DFT results

| formula | symmetry | method | result |
|---|---|---|---|
| ULi3O4 | I4/mmm, #139 | HSE | electronic contribution to the dielectric constant 3.79; RI 1.95; optical anisotropy Δn 0.014; sub-gap reflectivity R 0.103; optical polarizability 9.63 Å³ per formula unit |
| FeB2O4 | I-4 | HSE | electronic contribution to the dielectric constant 3.35; wavenumber of the lowest optical phonon at the Γ point 167 1/cm; maximum phonon frequency ω_max at Γ (with NAC) 1203 1/cm; wavenumber span over which the real part of the dielectric function ε1 is negative, within 770 to 1250 cm⁻¹ 190 1/cm |
| AgZnAlF6 | P-31c | r²SCAN | electronic contribution to the dielectric constant 2.22; ionic part of the relative permittivity 3.71; RI 1.49; optical anisotropy Δn 0.019; sub-gap reflectivity R 0.039; optical polarizability 8.14 Å³ per formula unit |
| Cu2AgPSe4 | I-42m, #121 | r²SCAN | electronic contribution to the dielectric constant 11.5; ionic part of the relative permittivity 1.82; RI 3.39; optical anisotropy Δn 0.122; sub-gap reflectivity R 0.297; optical polarizability 32.3 Å³ per formula unit |
| CuSrF5 | C2/c, #15 | HSE | electronic contribution to the dielectric constant 2.60; RI 1.61; optical anisotropy Δn 0.111; sub-gap reflectivity R 0.055; optical polarizability 8.88 Å³ per formula unit |
| RuTiYO6 | P1, #1 | HSE06, on the structure from r2SCAN | electronic contribution to the dielectric constant 5.40 |
| AgAlO2 | P63/mmc | r²SCAN | electronic contribution to the dielectric constant 5.31; ionic part of the relative permittivity 4.72; RI 2.30; optical anisotropy Δn 0.099; sub-gap reflectivity R 0.156; optical polarizability 6.20 Å³ per formula unit |
| brownmillerite Fe2Sr2O5 | Ima2, #46 | r2SCAN+U and HSE06 | electronic contribution to the dielectric constant 4.36; ionic part of the relative permittivity 14.0; RI 2.09; optical anisotropy Δn 0.072; sub-gap reflectivity R 0.124; optical polarizability 15.4 Å³ per formula unit |
| SmRb3P2S8 | P2_1, #4 | r2SCAN and r2SCAN+rVV10 | electronic contribution to the dielectric constant 3.99; ionic part of the relative permittivity 3.82; RI 2.00; optical anisotropy Δn 0.136; sub-gap reflectivity R 0.111; optical polarizability 44.1 Å³ per formula unit |
| ZrMgN2 | R-3m, #166 | r²SCAN | electronic contribution to the dielectric constant 7.69; ionic part of the relative permittivity 41.6; RI 2.77; optical anisotropy Δn 0.416; sub-gap reflectivity R 0.221; optical polarizability 7.56 Å³ per formula unit |
| Cu2La2CaO6 | I4/mmm, #139 | r2SCAN and HSE06 | electronic contribution to the dielectric constant 4.83; ionic part of the relative permittivity 32.8; RI 2.20; optical anisotropy Δn 0.130; sub-gap reflectivity R 0.140; optical polarizability 18.8 Å³ per formula unit |
| NbBiF10 | P-1, #2 | HSE | electronic contribution to the dielectric constant 2.26; RI 1.50; optical anisotropy Δn 0.021; sub-gap reflectivity R 0.041; optical polarizability 12.5 Å³ per formula unit |